{"formula": "rhombohedral Pd3HgPbSe2", "sg": "R-3m", "xc": "r2SCAN", "magnetic moment [μB per formula unit]": 0.00}
{"formula": "Rb2KPOS3", "sg": "Cm", "xc": "r2SCAN", "magnetic moment [μB per formula unit]": 0.00}
{"formula": "monoclinic Zr3TiCo3", "sg": "C2/m", "xc": "r2SCAN", "magnetic moment [μB per formula unit]": 0.00}
{"formula": "tetragonal Zr2SiAsTe2", "sg": "P-4m2", "xc": "r2SCAN+rVV10", "magnetic moment [μB per formula unit]": 0.00}